Calculated properties

DFT-HSE06 predicts that N<sub>O</sub> in tetragonal MgO<sub>6</sub>Ta<sub>2</sub> (P4<sub>2</sub>/mnm, No. 136) (crystallographic site 4f, (x, y, z) = (0.31, 0.31, 0)) (remark: further charges may be stable) has a transition level above valence band (0/-1) of 1.36 eV and a transition level below conduction band (0/-1) of 3.04 eV. DFT-r2SCAN predicts that the Be<sub>Ga</sub>–S<sub>O</sub> complex in beta-Ga<sub>2</sub>O<sub>3</sub> has a transition level above valence band (+3/+1) of 0.83 eV and a transition level above valence band (+1/-1) of 1.17 eV. DFT-HSE06 gives Zn<sub>Te</sub> in tetragonal BeTe<sub>4</sub>Zn<sub>3</sub> (I-42m, No. 121) a transition level above valence band (+2/+1) of 0.78 eV, a transition level below conduction band (+2/+1) of 2.00 eV, a transition level above valence band (+1/0) of 1.04 eV, a transition level below conduction band (+1/0) of 1.74 eV, a transition level above valence band (0/-1) of 1.60 eV and a transition level below conduction band (0/-1) of 1.18 eV. r²SCAN+rVV10 with HSE06 band edges predicts that S<sub>P</sub> in rhombohedral HgIn<sub>4</sub>P<sub>4</sub>S (R3m, No. 160) (site at 0 0 0.05, multiplicity 3, Wyckoff letter a) has a transition level above valence band (+1/0) of 1.16 eV and a transition level below conduction band (+1/0) of 0.01 eV. DFT-HSE06 predicts that Ho on Zn's site in Mg3ZnO4 (Cm) (remark: further charges may be stable; 4f levels left out) has a transition level above valence band (+1/0) of 4.21 eV and a transition level below conduction band (+1/0) of 0.11 eV. DD-RSH-CAM gives O vacancy in La2Ti2O5S2 (I4/mmm) (site 8g at 0 0.5 0.09) (remark: further charges may be stable; By its imaginary polar vibration the perfect crystal would distort at 0 K, and these numbers are for the undistorted form) a transition level above valence band (+2/+1) of 1.78 eV and a transition level below conduction band (+2/+1) of 0.99 eV. DFT-HSE06 predicts that F<sub>Te</sub> in orthorhombic Cd<sub>2</sub>HgSeTe<sub>2</sub> (Cmc2<sub>1</sub>, No. 36) has a transition level above valence band (+1/0) of 1.01 eV and a transition level below conduction band (+1/0) of 0.00 eV. r²SCAN with HSE06 band edges gives F on O's site in PtIn6Ge2O9 (Fm-3m) (site 4b at 0.5 0.5 0.5) a transition level above valence band (+1/0) of 2.53 eV and a transition level below conduction band (+1/0) of 0.01 eV. r²SCAN+rVV10 with HSE06 band edges predicts that V<sub>C</sub> in monoclinic C<sub>6</sub>H<sub>3</sub>Cl<sub>2</sub>OTl (P2<sub>1</sub>/c, No. 14) (Wyckoff 4e, x = 0.46, y = 0.19, z = 0.6) (remark: further charges may be stable) has a transition level above valence band (+1/0) of 0.43 eV and a transition level below conduction band (+1/0) of 3.35 eV. DFT-HSE06 predicts that Nb on W's site in scheelite-type BaWO4 (I41/a) (remark: further charges may be stable) has a transition level above valence band (+1/-1) of 1.73 eV and a transition level below conduction band (+1/-1) of 4.59 eV. DFT-HSE06 gives F<sub>O</sub> in monoclinic La<sub>2</sub>O<sub>6</sub>S (C2/c, No. 15) (8f site at (0.25, 0.49, 0.62)) a transition level above valence band (+1/0) of 6.00 eV, a transition level below conduction band (+1/0) of 0.79 eV, a transition level above valence band (0/-1) of 6.40 eV and a transition level below conduction band (0/-1) of 0.39 eV. r²SCAN with HSE06 band edges gives In<sub>Cd</sub> in monoclinic Cd<sub>3</sub>O<sub>2</sub>S (Cc, No. 9) (site at 0 0.08 0, multiplicity 4, Wyckoff letter a) (remark: further charges may be stable; Its formation energy is below zero at every Fermi level, so either the crystal takes up this defect in bulk, or a competing phase that would limit it isn't listed) a transition level above valence band (+1/0) of 1.13 eV and a transition level below conduction band (+1/0) of 0.01 eV. DFT-HSE06 gives Sb<sub>Te</sub> in trigonal GeInTe<sub>3</sub> (P-31m, No. 162) a transition level above valence band (+3/+1) of 0.22 eV, a transition level below conduction band (+3/+1) of 0.83 eV, a transition level above valence band (+1/-1) of 0.52 eV and a transition level below conduction band (+1/-1) of 0.53 eV. DFT-HSE06 gives interstitial Te in CsLiHgTe2 (I-4m2) a transition level above valence band (+2/+1) of 0.25 eV, a transition level below conduction band (+2/+1) of 1.25 eV, a transition level above valence band (+1/0) of 0.27 eV and a transition level below conduction band (+1/0) of 1.23 eV. DFT-HSE06 gives Sb<sub>Ge</sub> in tetragonal GeHf<sub>3</sub>O<sub>8</sub> (I-42m, No. 121) a transition level above valence band (+1/-1) of 4.05 eV and a transition level below conduction band (+1/-1) of 2.33 eV. PBE0 gives the Mg<sub>Al</sub>–Mg<sub>Al</sub> complex in α-Al<sub>2</sub>O<sub>3</sub> (R-3c, No. 167) a transition level above valence band (+1/0) of 0.55 eV, a transition level above valence band (0/-1) of 1.23 eV and a transition level above valence band (-1/-2) of 1.69 eV. DFT-HSE06 gives Ho on Sr's site in Sr4Se3S (P4/mmm) (site 1a at 0 0 0) (remark: further charges may be stable; 4f levels left out) a transition level above valence band (+1/0) of 3.05 eV and a transition level below conduction band (+1/0) of 0.05 eV. r²SCAN with HSE06 band edges gives S on Cd's site in CdBeS2 (I-42d) a transition level above valence band (+1/0) of 0.78 eV, a transition level below conduction band (+1/0) of 2.74 eV, a transition level above valence band (0/-1) of 2.12 eV, a transition level below conduction band (0/-1) of 1.40 eV, a transition level above valence band (-1/-2) of 2.48 eV and a transition level below conduction band (-1/-2) of 1.05 eV. DFT-r2SCAN gives S on O's site next to a vacancy of O in monoclinic HfO2 (P21/c) (remark: S_O–v_O(+6) is lower with its parts further apart; S_O–v_O(+6) has rearranged away from the named sites; S_O–v_O(+6) may not be converged; the host may rearrange around S_O–v_O(+6); a level of S_O–v_O may be missing) a transition level above valence band (+6/+4) of -0.09 eV. DFT-HSE06 predicts that Fe on Hf's site in HfZrO4 (Cmmm) (remark: further charges may be stable) has a transition level above valence band (+2/0) of 0.37 eV, a transition level below conduction band (+2/0) of 4.94 eV, a transition level above valence band (0/-1) of 0.54 eV, a transition level below conduction band (0/-1) of 4.77 eV, a transition level above valence band (-1/-2) of 2.98 eV and a transition level below conduction band (-1/-2) of 2.32 eV. DFT-HSE06 gives O on I's site in RbI3 (Pnma) (site 4c at 0.34 0.25 0.35) (remark: further charges may be stable) a transition level above valence band (+1/-1) of 1.15 eV and a transition level below conduction band (+1/-1) of 1.43 eV. r²SCAN with HSE06 band edges predicts that Nb<sub>Zr</sub> in monoclinic Cu<sub>2</sub>Na<sub>2</sub>S<sub>4</sub>Zr (C2/m, No. 12) has a transition level above valence band (+1/0) of 0.23 eV and a transition level below conduction band (+1/0) of 0.50 eV. DFT-r2SCAN predicts that the Ca<sub>Zr</sub>–H<sub>i</sub> complex in monoclinic O<sub>2</sub>Zr has a transition level above valence band (-1/-3) of 3.68 eV. DFT-HSE06 predicts that V<sub>Si</sub> in monoclinic O<sub>5</sub>SiSrTi (C2/c, No. 15) has a transition level above valence band (+1/-2) of 2.03 eV, a transition level below conduction band (+1/-2) of 2.49 eV, a transition level above valence band (-2/-4) of 2.20 eV and a transition level below conduction band (-2/-4) of 2.32 eV.